Simulation summary

Calculations on rhombohedral nickel fluoride NiF₃ (R3̄, No. 148) with r2SCAN+U yield an effective mass of conduction electrons within the a–b plane of 4.1 m_0 and an electron m* (∥ c) of 2.0 m_0.
Calculations on monoclinic MgB₁₂C₂ with r2SCAN meta-GGA yield an electron effective mass along [101] of 0.33 m_0, a b-axis electron effective mass of 0.36 m_0 and an electron effective mass along [101̄] of 0.85 m_0.
Calculations on orthorhombic CaCuO(AsO₄) (P2₁2₁2₁, No. 19) with r2SCAN meta-GGA yield a conduction-band effective mass along a of 4.9 m_0, a b-axis electron effective mass of 7.9 m_0 and an electron m* (∥ c) of 8.2 m_0.
With r2SCAN+rVV10, we obtain for monoclinic sodium scandium plutonium telluride Na₂ScPuTe₄ (P2/m, No. 10) a b-axis electron effective mass of 4.7 m_0 and a conduction-band effective mass along a of 8.5 m_0.
With r2SCAN+rVV10, we obtain for tetragonal calcium lead tin telluride Ca₂PbSnTe₄ (I4/mmm, No. 139) an effective mass of conduction electrons within the a–b plane of 0.13 m_0 and an electron m* (∥ c) of 0.66 m_0.
With r2SCAN meta-GGA, we obtain for monoclinic ZrTiRh₂Bi₂ intermetallic (Pm, No. 6) a m_e* (⊥ ab) of 1.6 m_0, a b-axis electron effective mass of 2.1 m_0 and a conduction-band effective mass along a of 2.2 m_0.
Calculations on orthorhombic thallium actinium iron oxide TlAcFe₂O₆ (Imm2, No. 44) with r2SCAN+U yield an electron m* (∥ c) of 0.35 m_0, a conduction-band effective mass along a of 0.38 m_0 and a b-axis electron effective mass of 0.44 m_0.
Calculations on rhombohedral cesium potassium silver antimonide Cs₃K₂AgSb₂ (R3̄m, No. 166) with r2SCAN+rVV10 yield an effective mass of conduction electrons within the a–b plane of 0.25 m_0 and an electron m* (∥ c) of 0.20 m_0.
With r2SCAN meta-GGA, we obtain for tetragonal La₂Cd₂AsPO₂ (P4mm, No. 99) an effective mass of conduction electrons within the a–b plane of 0.37 m_0 and an electron m* (∥ c) of 0.88 m_0.
With r2SCAN meta-GGA, we obtain for monoclinic Sr₂N₂Cl (C2/c, No. 15) a b-axis electron effective mass of 0.40 m_0, an electron effective mass at 6° from the c axis of 1.1 m_0 and an effective mass of conduction electrons along a direction inclined 6° to the reciprocal lattice vector a* of 8.1 m_0.
Calculations on HgCd3S4 (Pmn21) with r2SCAN+rVV10 yield an electron m* (∥ c) of 0.13 m_0, a conduction-band effective mass along a of 0.14 m_0 and a b-axis electron effective mass of 0.14 m_0.
With r2SCAN meta-GGA, we obtain for tetragonal barium iridium oxide Ba₂IrO₄ (P4/mmm, No. 123) an effective mass of conduction electrons within the a–b plane of 10 m_0 and an electron m* (∥ c) of 15 m_0.